DFT results

We ran PET-OMat-S (machine-learned potential) on YSc3 (space group P63/mmc) and found that its conventional cell volume (Z = 2) is 213.1 Å³.

We ran LDA on TiCo2Be (space group Fm-3m) and found that its conventional cell volume is 163.5 Å³, its number of formula units Z is 4 and its volume per atom is 10.22 Å³.

We ran PBE+U on KCuMnF6 (space group P-1) and found that its conventional cell volume (Z = 2) is 290.0 Å³.

We ran r2SCAN on B2 HfCo and found that its conventional cell volume is 31.82 Å³ and its number of formula units Z is 1.